| formula | space group | theory | result |
|---|---|---|---|
| Ti2SnSe6 | C2/m | rev-vdW-DF2 | conventional cell volume 430.9 Å³; number of atoms in the cell 18; volume per atom 23.94 Å³ |
| Ge1 Na2 O3 | Cmc2_1 | r²SCAN | conventional cell volume (Z = 4) 328.9 Å³ |
| Ag1 Al1 F5 K1 | Pmmm | PBE+D3 | conventional cell volume 128.6 Å³; number of formula units Z 1; volume per atom 16.08 Å³ |
| BaThSb2 | R-3m | r²SCAN | conventional cell volume (hexagonal axes) 456.9 Å³; number of formula units Z 3 |
| Li2 Sn2 Te3 | R-3m | r²SCAN | conventional cell volume (hexagonal axes) 603.5 Å³; number of atoms in the cell 21 |
| Mg1 O2 Sn1 | P4mm | PBE+D3(BJ) | conventional cell volume 68.37 Å³; number of formula units Z 1 |
| Al8 V1 | I4/mmm | r²SCAN | conventional cell volume (Z = 2) 282.1 Å³; volume per atom 15.67 Å³ |
| Bi2 La1 Pd7 | I4/mmm | r²SCAN | conventional cell volume 400.6 Å³; number of formula units Z 2 |
| Pd5 V1 | Cmmm | r²SCAN | conventional cell volume 176.2 Å³; number of formula units Z 2 |
| Ir1 Pt1 Si2 | Pmn2_1 | PET-MAD-S 1.6 (machine-learned potential) | conventional cell volume 117.0 Å³; number of formula units Z 2 |
| LiCu8 | I4/mmm | r²SCAN | conventional cell volume (18 atoms) 206.5 Å³ |
| GaTi36O18 | P-3m1 | r²SCAN | conventional cell volume 668.8 Å³; number of formula units Z 1; volume per atom 12.16 Å³ |